Calculated properties

When Mo9Ge [C2/m] is calculated with r²SCAN, the ΔEf is -0.01 eV per atom. When electrons in Na2Si2O5 [P21/c] is calculated with r2SCAN + SOC, the peak relaxation-time-normalized power factor at room temperature is 2.9 ×10¹⁰ W/(m K² s), the peak relaxation-time-normalized power factor at 600 K is 8.6 ×10¹⁰ W/(m K² s) and the peak relaxation-time-normalized power factor at 900 K is 15 ×10¹⁰ W/(m K² s).